Simulation summary

formula, space group, case, method, remark, result, expt.
orthorhombic CaNiIn₂, No. 63, -, DFT-r2SCAN, -, calculated bandgap energy 0.0 eV, -
(112) orthorhombic Zr₂Si₃ surface, No. 59, -, DFT-r2SCAN, -, specific surface energy 1.6 J/m², -
PdTe2, P-3m1, dilute Ca solute, r2SCAN+rVV10, it replaces Te, dissolution energy at saturation 1.45 eV; solute misfit volume 3.8 Å³ per solute atom, -
rhombohedral Sn₄Sb₂P, No. 166, -, r2SCAN+rVV10, -, 5s orbital population per Sn atom (occupied states) 1.6; occupied Sn 5s band centre relative to EF -6.65 eV; 5p orbital population per Sn atom (occupied states) 2.2; occupied Sn 5p band centre relative to EF -3.61 eV; 5s orbital population per Sb atom (occupied states) 1.6; occupied Sb 5s band centre relative to EF -9.21 eV, -
rhombohedral Ba₄AgF₁₀, No. 166, -, r2SCAN shifted to the HSE06 gap, -, "n∞ 1.61; ion-clamped dielectric constant 2.59; RI at 589 nm 1.77; birefringence in the long-wavelength limit 0.051; birefringence Δn at 589 nm 0.262; E_onset (direct absorption, α = 1/μm) 1.98 eV", -
Ti2Ni-type Mg₂Pd, -, -, DFT-r2SCAN, -, interband imaginary permittivity ε″ at 0.5 eV 128; interband imaginary permittivity ε″ at 0.75 eV 56; interband imaginary permittivity ε″ at 1 eV 31; interband imaginary permittivity ε″ at 1.25 eV 17; interband imaginary permittivity ε″ at 1.5 eV 11; interband imaginary permittivity ε″ at 2 eV 9.8, -
(001) monoclinic V₄Rh surface, No. 12, 7.9-Å-thick slab, DFT-HSE06, -, calculated bandgap energy 0.0 eV, -
triclinic Au₂SeBr₃, No. 2, -, r2SCAN+rVV10, -, modulus of elasticity in shear 9.1 GPa; E 23.8 GPa; Poisson's coefficient ν 0.31; density 6.98 g/cm3; bulk modulus (K) 18.5 GPa; AU 3.4, -
2H-AgAlO₂, -, "substitutional Eu impurity at the Ag site (Eu(Ag)), atomic chemical potentials pinned by the products of host decomposition", r2SCAN with HSE06 band edges, further charges may be stable, "E_f(q = +2, EF = E_VBM) 1.77 eV; E_f(q = +1, EF = E_VBM) 2.97 eV; E_f(q = 0, EF = E_VBM) 5.70 eV", -
In3AlSb4, P3m1, "(11-20) surface, 6.8 Å film", DFT-r2SCAN, -, surface electron affinity χ 4.3 eV, -
"amorphous Si-B-Sr-O-N (cation ratio Si:B:Sr = 53:25:22, N/(N+O) = 0.42)", -, -, r2SCAN with HSE06's shift, a learned potential made the glass, calculated Tauc optical gap 5.233 eV; refractive index at a wavelength of 633 nm 1.733, -
tetragonal Sr₂Ni₃RhSn₄, No. 115, -, DFT-r2SCAN, -, width of the hyperbolic region 0.00 eV; mean imaginary part of the interband dielectric function from 800 to 2500 nm 38, -
zinc-blende AlAs, F-43m, -, DFT-PBEsol, -, density 3.70 g/cm3; energy relative to the most stable decomposition products -437 meV atom⁻¹, density = 3.79 g/cm³ (298 K)
"BeSe(110) (F4̄3m)/ZrO₂(110) (Fm3̄m) interface, lattice match 3", -, -, r2SCAN+rVV10, -, ideal work of separation 1.27 J/m²; closest atomic contact across the interface 1.56 angstrom; dipole-induced potential shift at the interface 3.12 eV, -
MgAl2Te2Se2, C2, holes, HSE06 with spin–orbit coupling, -, peak relaxation-time-normalized power factor at 300 K 22 ×10¹⁰ W/(m K² s); peak relaxation-time-normalized power factor at 600 K 41 ×10¹⁰ W/(m K² s); peak relaxation-time-normalized power factor at 900 K 50 ×10¹⁰ W/(m K² s), -
ZnS, P3m1, -, DFT-r2SCAN, -, maximum Pockels coefficient r_max 2.03 pm/V; maximum electro-optic figure of merit n³r 25.8 pm/V; largest n³r divided by the dielectric constant along the field 2.99 pm/V, -
monoclinic GaAl₄N₅, No. 8, "neutral N antisite on the Al site (N(Al)) (site 1 of 4), cell size N_atoms = 50", r2SCAN50, -, calculated maximum bandgap in the neighbourhood of the Fermi energy 4.348 eV; calculated E_LUMO − E_HOMO 4.348 eV; net spin magnetisation per cell 2 μ_B; maximum atom-resolved spin moment 0.811 μ_B, -
CsAuBr6, P-1, -, r2SCAN+rVV10, -, bulk modulus B 13 GPa, -
tetragonal Zn₂SeS, No. 115, "S interstitial (Sᵢ), in the growth regime where the defect forms most readily", r2SCAN with HSE06 band edges, -, "E_f(q = +2, EF = E_VBM) 1.81 eV; E_f(q = +1, EF = E_VBM) 1.66 eV; E_f(q = 0, EF = E_VBM) 2.18 eV; E_f(q = -1, EF = E_VBM) 5.42 eV; E_f(q = -2, EF = E_VBM) 7.55 eV", -
orthorhombic Zr₃Mo, No. 44, -, DFT-r2SCAN, -, ρλ figure of merit along the worst transport axis 19.1 ×10⁻¹⁶ Ω m², -
rhombohedral Cr₂Se₃, No. 167, -, DFT-r2SCAN, -, electron DOS mass mde 2.7 m₀; effective DOS Nc (T = 300 K) 1.1e+20 per cm³; energy offset of the next same-spin conduction band 0.10 eV; absolute energy difference between the majority- and minority-spin conduction band edges 0.94 eV; hole effective mass 0.40 m₀; hole density-of-states effective mass 0.22 m₀, -
orthorhombic Ca₂MnAs₂, No. 36, -, DFT-r2SCAN, -, E_form -1.2 eV per atom, -
AlNb4Te4Se4, F-43m, -, r2SCAN+rVV10, -, modulus of elasticity in shear 23.2 GPa; E 61.7 GPa; Poisson's coefficient ν 0.33; density 6.15 g/cm3; bulk modulus (K) 60.6 GPa; AU 0.01, -
FeMn6Pd, Pmm2, -, optB88-vdW, -, DOS within ~0.2 eV of EF 1.373 states/eV per atom; maximum atom-resolved spin moment 0.000 μ_B, -